With r2SCAN+rVV10, we obtain for RbKSn2Bi2 in P3m1 a distance to the next valence band of 0.53 eV.